When orthorhombic CuSbSCl2 (Cmcm) is calculated with HSE06+D3, the cell volume (Z = 4) is 409.2 Å³. We ran DFT-PBEsol on tetragonal CuTi4Al5 (P4/mmm) and found that its conventional cell volume (Z = 1) is 152.0 Å³. When β-CdH2O2 is calculated with PET-MAD-S 1.6+D3(BJ) (machine-learned potential), the unit cell volume is 48.85 Å³ and the number of atoms in the cell is 5. When tetragonal LuY2O4I (P4/mmm) is calculated with hybrid DFT (HSE06), the cell volume (8 atoms) is 142.4 Å³. We ran hybrid DFT (HSE06) on tetragonal SrMgMnPt2 (I-4m2) (remark: not the ground state) and found that its unit cell volume is 214.2 Å³ and its number of formula units Z is 2. When Cs2CuMnCl6 (I4/mmm) is calculated with r2SCAN+rVV10, the cell volume V is 495.7 Å³ and the number of atoms in the cell is 20. When monoclinic NaSbSeS (P2/m) is calculated with hybrid DFT (HSE06), the volume of the conventional unit cell is 193.7 Å³ and the number of atoms in the cell is 8. We ran DFT (r2SCAN) on tetragonal Rb2MgGeO4 (I-4) and found that its volume of the unit cell (16 atoms) is 266.5 Å³ and its volume per atom is 16.65 Å³. We ran optB88-vdW on monoclinic AuPSe2 (Pm) and found that its unit cell volume is 102.8 Å³, its number of formula units Z is 1 and its volume per atom is 25.70 Å³. We ran DFT-PBEsol on CoNi4Si10 (I4/mmm) and found that its volume of the unit cell (Z = 2) is 385.9 Å³. We ran PET-MAD-S 1.6 (machine-learned potential) on B6As (R-3m) and found that its unit cell volume (hexagonal axes) is 387.0 Å³, its number of formula units Z is 6 and its volume per atom is 9.214 Å³. We ran DFT (r2SCAN) on orthorhombic Ti3NbIr2 (Cmmm) and found that its cell volume is 184.3 Å³ and its number of atoms in the cell is 12. We ran DFT-PBEsol on monoclinic CsRb2LaF6 (C2/m) and found that its unit cell volume is 477.2 Å³ and its number of atoms in the cell is 20. When tetragonal La5Ag4Si (P4/mmm) is calculated with PET-OMAD-S (machine-learned potential), the unit cell volume (10 atoms) is 260.1 Å³ and the volume per atom is 26.01 Å³. When HfS2 (Fd-3m) is calculated with optB88-vdW, the volume of the conventional unit cell is 1093 Å³ and the number of atoms in the cell is 48. We ran r2SCANh on monoclinic CaSi2O5 and found that its unit cell volume is 319.0 Å³, its number of formula units Z is 4 and its volume per atom is 9.970 Å³. When triclinic C9H7N3OSe (P-1) is calculated with HSE06+D3, the unit cell volume (42 atoms) is 459.0 Å³ and the volume per atom is 10.93 Å³. We ran r2SCAN+rVV10 on rhombohedral MgHgO2 (R-3m) and found that its cell volume V (hexagonal axes) is 157.7 Å³ and its number of formula units Z is 3. We ran DFT-PBE on cubic BaSrZr2O6 (Fm-3m) and found that its unit cell volume is 593.6 Å³ and its number of formula units Z is 4. When Heusler Mn2VAl (Fm-3m) is calculated with MS2, the unit cell volume (Z = 4) is 193.9 Å³. We ran r2SCAN+rVV10 on triclinic CsScWO3F4 (P1) and found that its cell volume (Z = 3) is 498.6 Å³. When Ti35V (P-6m2) is calculated with DFT (r2SCAN), the volume of the conventional unit cell is 620.6 Å³, the number of formula units Z is 1 and the volume per atom is 17.24 Å³. We ran r2SCAN+rVV10 on cubic Sc4Bi3Sb (Pm-3m) and found that its volume of the unit cell is 211.0 Å³, its number of formula units Z is 1 and its volume per atom is 26.37 Å³. When tetragonal Sc2CuAg (P4/mmm) is calculated with DFT-PBEsol, the conventional cell volume is 72.28 Å³ and the number of formula units Z is 1.